Calculated properties

Stillinger-Weber (force field) run on orthorhombic ordered Cd0.2Hg0.4Zn0.4Te (Imm2) finished: unit cell volume (20 atoms) = 630.3 Å³
DFT (r2SCAN) run on orthorhombic PaOsSb3 (Pbcm) finished: unit cell volume (40 atoms) = 944.8 Å³
WC run on monoclinic HfWO5 (Pm) finished: unit cell volume (7 atoms) = 95.30 Å³
DFT (LDA) run on cubic Ca2SiGeO6 (Fm-3m) finished: unit cell volume = 379.1 Å³, number of formula units Z = 4